Crystal	Symmetry	Functional	Noncollinear (NCL) energy gain ΔE vs. the lowest collinear (CL) state [meV per magnetic atom]	Frozen-geometry noncollinear (NCL) energy gain [meV per magnetic atom]	Stabilisation energy of non-coplanar magnetic order with respect to the lowest-energy planar or collinear order [meV per magnetic atom]	Energy gain of the lowest magnetic state found (collinear or noncollinear) over the trial's own order [meV per magnetic atom]	Resultant moment per magnetic site with spin orientations relaxed [μ_B]	net magnetization after relaxing the spin orientations [T]
Ta4Mn5CoAl2	C2/m	r²SCAN	0.0	0.0	0.0	0.0	0.52	0.21